Calculated properties

[r2SCAN meta-GGA] Ba3CaZn8 (P3m1): ε_2^inter(3 eV) = 12, ε_2^inter(5 eV) = 4.0
[r²SCAN+rVV10] Ca6RhPt (Amm2): free-carrier plasma frequency = 2.75 eV, rms band velocity at the Fermi level = 3.95 ×10⁵ m/s, interconnect figure of merit ρλ = 26.9 ×10⁻¹⁶ Ω m², ħω_p,min = 2.42 eV, maximum Drude plasma frequency = 2.96 eV, ρλ product along the best axis = 23.6 ×10⁻¹⁶ Ω m²
[r2SCAN meta-GGA] Nb4AgAu5 (P4/mmm): small-sphere absorption in water over the 400–700 nm range = 18 μm²/μm³, small-sphere absorption in water over the 700–1350 nm range = 3.9 μm²/μm³
[r2SCAN meta-GGA] LaY2SnN (P4/mmm): compression modulus = 86 GPa